Simulation summary

When C18H24O2 [P-1, No. 2] is calculated with r2SCAN+rVV10, the C44 is 6.9 GPa, the C55 is 11.5 GPa, the C66 is 11.2 GPa, the C14 is 2.6 GPa, the C15 is 11.0 GPa and the C16 is 11.4 GPa.
When BaMoP2O8 [P-1, No. 2] is calculated with r2SCAN+U, the C11 is 123 GPa, the C12 is 52.5 GPa, the C13 is 37.4 GPa, the C22 is 146 GPa, the C23 is 61.0 GPa and the C33 is 120 GPa.
When pyrite-type RhSe2 is calculated with r²SCAN, the C11 is 221 GPa, the C12 is 74.2 GPa and the C44 is 45.9 GPa.
When Ga2ScLa3 [Ibam, No. 72] is calculated with r²SCAN, the C11 is 75.8 GPa, the C12 is 35.0 GPa, the C13 is 16.1 GPa, the C22 is 77.4 GPa, the C23 is 37.5 GPa and the C33 is 88.7 GPa.
We ran r2SCAN+U on Mn3WO6 [R3] and found that its C11 is 244 GPa, its C12 is 132 GPa, its C13 is 91.5 GPa, its C33 is 197 GPa, its C44 is 47.3 GPa and its C14 is 14.7 GPa.